compound & space group & system & method & remark & result \\
\hline
Mg₅PdAu₂ & No. 55 & - & r2SCAN & - & average Mg Bader charge 1.53 e; average Pd Bader charge -2.62 e; average Au Bader charge -2.53 e \\
Pd2Cu5Al & Pbam & - & r2SCAN & - & maximum ρλ over the transport axes 16.2 ×10⁻¹⁶ Ω m² \\
AgIn3Se5 & P1 & - & r2SCAN+rVV10 & - & energy above the convex hull 1 meV/atom; cohesive energy of the solid 3.33 eV per atom; ρ 5.59 g/cm3 \\
MgCuP & No. 186 & - & r2SCAN & - & energy above the convex hull 48 meV/atom; cohesive energy of the solid 3.46 eV per atom; ρ 4.43 g/cm3 \\
Sc₄GeAs₂P & No. 10 & - & r2SCAN & - & electronic density of states at the Fermi level N(E_F) 0.27 per eV per atom \\
ScPd₂Al₂ & No. 12 & - & r2SCAN & - & shear elastic modulus 55.3 GPa; elastic modulus (E) 143 GPa; Poisson's ratio ν 0.29; ρ 6.16 g/cm3; inverse volume compressibility 112 GPa; universal elastic anisotropy index 0.37 \\
(2 0 1)-oriented Sc₂MgSi₂ surface & No. 127 & Si termination above Sc & r2SCAN & - & work function φ 3.96 eV \\
In₃Te₄ & No. 166 & Nb on the In site (Nb_In) (site 1 of 2), 1 out of 12 & r2SCAN & - & average DOS within approximately ±0.4 eV of the Fermi level 0.418 states/eV per atom \\
BaV₃(BO₃)₄ & No. 1 & - & r2SCAN+U & - & slope of ln(magnetic moment) vs. ln(volume) 0.13; inverse volume compressibility 142 GPa \\
a-In₂₉.₈Zn₇Al₄.₆O₅₈.₆ & - & - & r2SCAN+rVV10 & a learned potential made the glass & mass density 6.354 g/cm3; elastic modulus (E) 107.004 GPa; cation coordination number (mean) 5.252; average bond length 2.098 angstrom; E_form -1.904 eV per atom \\
La₃Tc₂O₁₀ & No. 12 & - & r2SCAN & - & CBM effective mass 3.80 mₑ \\
Hf₃W₂ & No. 166 & - & PET-OMAD-S (machine-learned potential) & - & VRH shear modulus G 48.26 GPa; E_VRH 129.8 GPa; elastic constant C11 213.7 GPa; elastic constant C12 128.0 GPa; elastic constant C13 85.98 GPa; elastic constant C33 231.1 GPa \\